Simulation summary

We ran HSE06 + SOC on BeAs$_2$ (P2$_1$/c) and found that its intrinsic σ/τ along the most conductive axis at 900 K is 0.0061 ×10¹⁸ per Ω m s, its undoped σ/τ along the second-best conducting axis at 900 K is 0.0015 ×10¹⁸ per Ω m s and its intrinsic conductivity per relaxation time σ/τ at 900 K along the least conductive axis is 0.00052 ×10¹⁸ per Ω m s.
When P-3m1 HfTe2(0001) on I41/amd TbVO4(110) is calculated with r2SCAN+rVV10 with HSE06 band edges (remark: this method failed a lab check: a barrier's change between two metals on one substrate; 4f levels left out), the E$_c$ − E$_F$ at the interface is 0.57 eV and the E$_F$ − E$_v$ at the interface is 3.89 eV.
When Mo$_3$Te$_4$Se$_2$ (P3m1) is calculated with r2SCAN+rVV10, the E above hull is 38 meV/atom, the cohesive energy per atom is 4.13 eV atom⁻¹, the mass density is 7.16 g cm⁻³ and the heat of formation with spin-orbit effects included is -0.410 eV atom⁻¹.
We ran SevenNet-0 (machine-learned potential) on SrAu$_3$Sn (P4/nmm) and found that its lowest optical-branch frequency at the BZ center (negative for an imaginary mode) is -33.24 cm⁻¹.